Computed values

Rb2Cu2CrS4 (P42/mcm)
functional: r2SCAN
modulus of rigidity: 20.0 GPa
Young's modulus: 50.5 GPa
Poisson's ratio: 0.26
ρ_calc: 3.87 g/cm³
bulk modulus of elasticity: 35.2 GPa
universal anisotropic index: 0.28

Mg6IrAu5 (Cmmm)
functional: r2SCAN
modulus of rigidity: 27.7 GPa
Young's modulus: 76.2 GPa
Poisson's ratio: 0.37
ρ_calc: 10.8 g/cm³
bulk modulus of elasticity: 100 GPa
universal anisotropic index: 9.9

Hf2AuSb3 (P-4m2)
functional: r2SCAN
modulus of rigidity: 43 GPa
Young's modulus: 115 GPa

Nb3SbSe6 (P6322)
functional: r2SCAN+rVV10
modulus of rigidity: 43 GPa
Young's modulus: 107 GPa

zircon-type ScPO4 (I41/amd)
functional: r2SCAN
modulus of rigidity: 88 GPa
Young's modulus: 226 GPa

Y2CF (P2/m)
functional: r2SCAN
modulus of rigidity: 55.2 GPa
Young's modulus: 139 GPa
Poisson's ratio: 0.26
ρ_calc: 4.80 g/cm³
bulk modulus of elasticity: 95.1 GPa
universal anisotropic index: 0.26

CoPtSi4 (R-3m)
functional: r2SCAN
modulus of rigidity: 53.8 GPa
Young's modulus: 147 GPa
Poisson's ratio: 0.36
ρ_calc: 7.18 g/cm³
bulk modulus of elasticity: 179 GPa
universal anisotropic index: 1.1

ZrRh2Zn (Fm-3m)
functional: r2SCAN
modulus of rigidity: 72.6 GPa
Young's modulus: 193 GPa
Poisson's ratio: 0.33
ρ_calc: 9.82 g/cm³
bulk modulus of elasticity: 191 GPa
universal anisotropic index: 0.31